| Crystal | Symmetry | System | Functional | Result |
|---|---|---|---|---|
| Zr3O(11-23) slab | #167 | top layer 3 Zr, then O | r2SCAN | workfunction 3.8 eV |
| HoTiGe | #129 | Ho_Ti + Ti_Ho antisite pair, charge: 0 | r2SCAN | site-exchange energy for two neighboring atoms 1.64 eV |
| Nb3Si0.5Ga1.5 | #127 | configurationally random alloy | r2SCAN | average volume per atom 17 A^3/atom |
| SrMg6In4 | #187 | - | r2SCAN | density of states at the Fermi energy 0.30 per eV per atom |